First-principles data

[r²SCAN] HfTa2Cr8Al (P3m1): E above hull = 179 meV atom⁻¹, crystal binding energy relative to isolated atoms = 4.39 eV/atom, DOS at the Fermi level = 0.62 per eV per atom, band value of the electronic specific heat coefficient = 17.6 mJ/(mol K²), crystal density = 9.98 g cm⁻³, SOC-corrected formation energy = 0.090 eV/atom
[r²SCAN] La2Rh4AlGe3 (P-4m2): E above hull = 60 meV atom⁻¹, crystal binding energy relative to isolated atoms = 5.45 eV/atom, DOS at the Fermi level = 0.76 per eV per atom, band value of the electronic specific heat coefficient = 18.0 mJ/(mol K²), crystal density = 8.35 g cm⁻³
[PBEsol+DMFT] Mo3AlGa2Sb3 (Fmm2), -0.8% isotropic strain within the (100) plane: Sommerfeld parameter γ = 2.970 mJ/(mol K²)
[r2SCAN+rVV10] a-Ge15Te78Se7 (remark: a learned potential made the glass): phonon entropy at room temperature = 5.89 k_B per atom, energy of zero-point motion = 19.0 meV atom⁻¹